Computed values

formula & space group & theory & remark & total spin moment per formula unit [μB] \\
\hline
monoclinic MnPd14PtS16 & C2 & r2SCAN meta-GGA & - & 0.00 \\
tetragonal BaZrIr4Al3 & P4/mmm & r2SCAN meta-GGA & - & 0.00 \\
rhombohedral CaThSe2 & R-3m & r2SCAN meta-GGA & - & 0.00 \\
rhombohedral CoCrF6 & R-3 & PBEsol+SOC & not the ground state & 5.70 \\
triclinic Cu2SnSiCl12 & P-1 & HSE06 hybrid DFT & another spin order may be lower & 2.00 \\
trigonal Rb3BiV2O8 & P-3m1 & r2SCAN meta-GGA & - & 0.00 \\
GdCCl & C2/m & r2SCAN+rVV10 & - & 0.00 \\
monoclinic CdMnO2 & Cm & TPSS & another spin order may be lower & 4.90 \\
rhombohedral KPt3BiS2 & R-3m & r2SCAN+rVV10 & the magnetic order is undecided & 0.00 \\
tetragonal Ta5Au & P4/mmm & r2SCAN meta-GGA & - & 0.00 \\
tetragonal zinc thiogallate (ZnGa2S4) & P-42m & HSE06 hybrid DFT & - & 0.00 \\
orthorhombic ZrTcSb & Pnma & r2SCAN meta-GGA & - & 0.00 \\
hexagonal CsTaS3 & P63mc & r2SCAN+rVV10 & - & 0.00 \\
vacancy-ordered double perovskite cesium hexabromotellurate & Fm-3m & r2SCAN+rVV10 & - & 0.00 \\
orthorhombic CrIrO4 & Cmmm & r2SCAN meta-GGA & the magnetic order is undecided & 1.39 \\
cubic SrVO3 & Pm-3m & DFT (PBE) & doubtful & 0.32 \\
cubic Cd6GeTe8 & F-43m & r2SCAN+rVV10 & - & 0.00 \\
Pd4Ag3 & R-3m & revTPSS & - & 0.00 \\
trigonal LiScNiF6 & P321 & r2SCAN meta-GGA & another spin order may be lower & 2.00 \\
Na2PdBr5 & P1 & r2SCAN+rVV10 & - & 0.00 \\
rhombohedral AgAcO2 & R-3m & r2SCAN meta-GGA & - & 0.00 \\
trigonal cesium antimony bromide (Cs3Sb2Br9) & P-3m1 & r2SCAN+rVV10 & - & 0.00 \\
hexagonal Hf9Ta3Re2 & P63/mmc & DFT (PBEsol) & - & 0.00 \\
rhombohedral Hf4Os5Ga & R-3m & DFT (PBE) & - & 0.00 \\
cubic Cu3Cd2Mn3Tc8O24 & Pm-3 & r2SCAN+U & the magnetic order is undecided & 6.0 \\
cubic Pd6MnO8 & Fm-3m & DFT-LDA & another spin order may be lower & 2.87 \\
rhombohedral Cs4BeSb2 & R-3m & r2SCAN+rVV10 & - & 0.00 \\
LaMn2Si & R3m & r2SCAN meta-GGA & - & 0.00 \\
ZnV2O4 & I41/amd & r2SCAN meta-GGA & - & 0.00 \\
orthorhombic FeCo4Ga3 & Pmmm & r2SCAN meta-GGA & doubtful; another spin order may be lower & 5.74 \\
tetragonal K2MnP2O7 & P-421m & r2SCAN meta-GGA & - & 0.00 \\
monoclinic BiTi2O5 & C2/m & r2SCAN+U+rVV10 & - & 0.00 \\